DFT results

Within r2SCAN, AgAlBaGe$_{2}$ [I$\bar{4}$m2, no. 119] is found to have an energy above the convex hull of 57 meV per atom, a cohesive energy of 3.63 eV per atom, a DOS at E$_{F}$ of 0.21 per eV per atom, a bare electronic specific heat coefficient γ of 2.50 mJ/(mol K²) and a volumetric mass density of 6.11 g/cc.

Ir$_{2}$MoV [P4/mmm, no. 123] was studied in r2SCAN, where its energy above the convex hull equals 53 meV per atom, its cohesive energy equals 6.56 eV per atom, its DOS at E$_{F}$ equals 0.82 per eV per atom, its bare electronic specific heat coefficient γ equals 7.72 mJ/(mol K²), its volumetric mass density equals 15.52 g/cc and its formation enthalpy with spin-orbit coupling equals -0.421 eV per atom.

Y3Ag4SnS8 [R-3m] was studied in r2SCAN, where its energy above the convex hull equals 43 meV per atom, its cohesive energy equals 4.39 eV per atom, its DOS at E$_{F}$ equals 0.09 per eV per atom, its bare electronic specific heat coefficient γ equals 3.5 mJ/(mol K²), its volumetric mass density equals 5.25 g/cc and its formation enthalpy with spin-orbit coupling equals -1.220 eV per atom.

A sheet of V2Te3 [C2/m] (1 layer) was studied in PBEsol+DMFT, where its Sommerfeld constant equals 11.875 mJ/(mol K²).

AuMg$_{2}$Sr [Cmcm, no. 63] was studied in r2SCAN, where its vibrational entropy S$_{vib}$ at T = 50 K equals 24.4 J/(mol K), its vibrational entropy S$_{vib}$ at T = 100 K equals 63.6 J/(mol K), its vibrational entropy S$_{vib}$ at T = 200 K equals 121.2 J/(mol K), its vibrational entropy S$_{vib}$ at T = 298 K equals 158.4 J/(mol K), its vibrational entropy S$_{vib}$ at T = 600 K equals 226.4 J/(mol K) and its vibrational entropy S$_{vib}$ at T = 1000 K equals 277.2 J/(mol K).

BiNi$_{2}$Te$_{2}$ [R$\bar{3}$m, no. 166] was studied in r2SCAN+rVV10, where its energy above the convex hull equals 117 meV per atom, its cohesive energy equals 3.55 eV per atom, its DOS at E$_{F}$ equals 0.70 per eV per atom, its bare electronic specific heat coefficient γ equals 8.20 mJ/(mol K²), its volumetric mass density equals 8.82 g/cc and its formation enthalpy with spin-orbit coupling equals -0.050 eV per atom.

EuOs$_{2}$P$_{2}$ [I4/mmm, no. 139] was studied in r2SCAN, where its energy above the convex hull equals 8 meV per atom, its cohesive energy equals 5.83 eV per atom, its DOS at E$_{F}$ equals 0.47 per eV per atom, its bare electronic specific heat coefficient γ equals 5.50 mJ/(mol K²), its volumetric mass density equals 11.18 g/cc and its formation enthalpy with spin-orbit coupling equals -0.767 eV per atom.

Within r2SCAN, Co$_{60}$P$_{20}$Zr$_{15}$Si$_{5}$ glass (remark: a learned potential made the glass) is found to have a vibrational entropy at 300 K of 3.39 k_B per atom and a ZPE of 40.9 meV per atom.

Al$_{4}$CoLa [Cmcm, no. 63] (double counting: fixed, bands: pbesol, kelvin: 600) was studied in PBEsol+DMFT at 600 K with a fixed double counting, where its relative DMFT spectral weight of the magnetic ions at the poorer gap edge (taken as 0 for no gap or a gap set by a wide band) equals 0.00 % and its electronic heat capacity coefficient by DMFT equals 6.36 mJ/(mol K²).

SiWZr [Pnma, no. 62] was studied in r2SCAN, where its energy above the convex hull equals 0.0 meV per atom, its cohesive energy equals 6.79 eV per atom, its DOS at E$_{F}$ equals 0.36 per eV per atom, its bare electronic specific heat coefficient γ equals 2.58 mJ/(mol K²), its volumetric mass density equals 9.97 g/cc and its formation enthalpy with spin-orbit coupling equals -0.673 eV per atom.

Fe$_{4}$SiTi$_{3}$ [Im$\bar{3}$m, no. 229] was studied in PBEsol+DMFT, where its Sommerfeld constant equals 3.128 mJ/(mol K²).

Within PBEsol+DMFT, Mo$_{5}$Sc [C2/m, no. 12] (at p = 12 GPa) is found to have a Sommerfeld constant of 9.540 mJ/(mol K²).

Within PBEsol+DMFT, GaMnNiV [F$\bar{4}$3m, no. 216] is found to have a Sommerfeld constant of 14.396 mJ/(mol K²).

FeRhSnTi [F$\bar{4}$3m, no. 216] was studied in r2SCAN, where its energy above the convex hull equals 45 meV per atom, its cohesive energy equals 4.99 eV per atom, its DOS at E$_{F}$ equals 0.34 per eV per atom, its bare electronic specific heat coefficient γ equals 3.20 mJ/(mol K²), its volumetric mass density equals 8.98 g/cc and its formation enthalpy with spin-orbit coupling equals -0.479 eV per atom.

Within r2SCAN, EuGa$_{2}$O$_{4}$ [Ama2, no. 40] is found to have an energy above the convex hull of 78 meV per atom, a cohesive energy of 5.14 eV per atom, a DOS at E$_{F}$ of 0.32 per eV per atom, a bare electronic specific heat coefficient γ of 5.32 mJ/(mol K²) and a volumetric mass density of 5.82 g/cc.

HfS$_{4}$V [P$\bar{3}$m1, no. 164] was studied in PBEsol+DMFT, where its Sommerfeld constant equals 33.738 mJ/(mol K²).

Within r2SCAN, CuZnZr$_{4}$ [I422, no. 97] is found to have an energy above the convex hull of 18 meV per atom, a cohesive energy of 4.84 eV per atom, a DOS at E$_{F}$ of 1.20 per eV per atom, a bare electronic specific heat coefficient γ of 16.98 mJ/(mol K²) and a volumetric mass density of 7.01 g/cc.

Al$_{3}$Co$_{16}$Ir$_{4}$Ti [P$\bar{4}$3m, no. 215] was studied in PBEsol+DMFT, where its Sommerfeld constant equals 396.2 mJ/(mol K²).

CoNiZr$_{2}$ [Amm2, no. 38] was studied in PBEsol+DMFT, where its Sommerfeld constant equals 8.968 mJ/(mol K²).

Within PBEsol+DMFT, Cr$_{2}$Ir [Fd$\bar{3}$m, no. 227] is found to have a Sommerfeld constant of 6.591 mJ/(mol K²).

RhTi$_{3}$ [Pm$\bar{3}$n, no. 223] was studied in PBEsol+DMFT, where its Sommerfeld constant equals 18.732 mJ/(mol K²).

In$_{2}$Mg$_{5}$ [Ibam, no. 72] was studied in r2SCAN, where its heat capacity C$_{v}$ at 50 K equals 58.1 J/(mol K), its heat capacity C$_{v}$ at 100 K equals 117.6 J/(mol K), its heat capacity C$_{v}$ at 200 K equals 156.1 J/(mol K), its heat capacity C$_{v}$ at 298 K equals 165.9 J/(mol K), its heat capacity C$_{v}$ at 600 K equals 172.2 J/(mol K) and its heat capacity C$_{v}$ at 1000 K equals 173.6 J/(mol K).

F$_{4}$Na$_{2}$OV [C2/c, no. 15] was studied in r2SCAN+U, where its vibrational entropy S$_{vib}$ at T = 50 K equals 14.4 J/(mol K), its vibrational entropy S$_{vib}$ at T = 100 K equals 52.8 J/(mol K), its vibrational entropy S$_{vib}$ at T = 200 K equals 131.2 J/(mol K), its vibrational entropy S$_{vib}$ at T = 298 K equals 193.6 J/(mol K), its vibrational entropy S$_{vib}$ at T = 600 K equals 318.4 J/(mol K) and its vibrational entropy S$_{vib}$ at T = 1000 K equals 416.8 J/(mol K).

Within PBEsol+DMFT, Co$_{2}$W [Fd$\bar{3}$m, no. 227] is found to have a Sommerfeld constant of 14.619 mJ/(mol K²).

ordered CdGe$_{0.5}$Si$_{0.5}$As$_{2}$ [I$\bar{4}$, no. 82] was studied in r2SCAN+rVV10, where its heat capacity C$_{v}$ at 50 K equals 32.4 J/(mol K), its heat capacity C$_{v}$ at 100 K equals 60.8 J/(mol K), its heat capacity C$_{v}$ at 200 K equals 84.8 J/(mol K), its heat capacity C$_{v}$ at 298 K equals 92.4 J/(mol K), its heat capacity C$_{v}$ at 600 K equals 97.6 J/(mol K) and its heat capacity C$_{v}$ at 1000 K equals 99.2 J/(mol K).

Within PBEsol+DMFT, Er₂CuO₄ [I4/mmm, tetragonal] is found to have a Sommerfeld constant of 3.794 mJ/(mol K²).

Within r2SCAN, AgMg$_{3}$Sr [P2$_{1}$/m, no. 11] is found to have an energy above the convex hull of 50 meV per atom, a cohesive energy of 2.08 eV per atom, a DOS at E$_{F}$ of 0.52 per eV per atom, a bare electronic specific heat coefficient γ of 6.10 mJ/(mol K²) and a volumetric mass density of 3.41 g/cc.

Within r2SCAN, harmonic, Cu$_{2}$MgSe$_{4}$Si [Pmn2$_{1}$, no. 31] is found to have a r2SCAN vibrational entropy at 298 K of 273.6 J/(mol K), a highest Γ-point phonon frequency without LO-TO splitting (r2SCAN) of 415 cm^-1, a r²SCAN minimum phonon frequency (negative if imaginary, otherwise set to 0) of 0 cm^-1, a r2SCAN-calculated lowest optical vibrational frequency at Γ (minus sign for imaginary modes) of 45 cm^-1, a phonon DOS centroid (r2SCAN) of 181 cm^-1 and a zero-point energy (r2SCAN) of 33.7 meV per atom.

AuBi$_{2}$Sr$_{4}$ [R$\bar{3}$m, no. 166] was studied in r2SCAN+rVV10, where its energy above the convex hull equals 96 meV per atom, its cohesive energy equals 3.32 eV per atom, its DOS at E$_{F}$ equals 0.49 per eV per atom, its bare electronic specific heat coefficient γ equals 8.12 mJ/(mol K²), its volumetric mass density equals 6.43 g/cc and its formation enthalpy with spin-orbit coupling equals -0.922 eV per atom.

Within r2SCAN, Ba(PF6)F [P-1] is found to have a vibrational entropy S$_{vib}$ at T = 50 K of 30.6 J/(mol K), a vibrational entropy S$_{vib}$ at T = 100 K of 77.4 J/(mol K), a vibrational entropy S$_{vib}$ at T = 200 K of 152.1 J/(mol K), a vibrational entropy S$_{vib}$ at T = 298 K of 213.3 J/(mol K), a vibrational entropy S$_{vib}$ at T = 600 K of 345.6 J/(mol K) and a vibrational entropy S$_{vib}$ at T = 1000 K of 453.6 J/(mol K).

Within PBEsol+DMFT, Mg2Nb2Sc [I4/mmm] (on the lattice of Mg2Hf2Sc) is found to have a Sommerfeld constant of 11.645 mJ/(mol K²).

Within r2SCAN, Ni3Si [I4/mmm] is found to have an energy above the convex hull of 47 meV per atom, a cohesive energy of 5.05 eV per atom, a DOS at E$_{F}$ of 0.50 per eV per atom, a bare electronic specific heat coefficient γ of 4.72 mJ/(mol K²) and a volumetric mass density of 8.12 g/cc. Measurements on Ni3Si (Pm-3m) find a density of 7.857 g/cm³ (X-ray).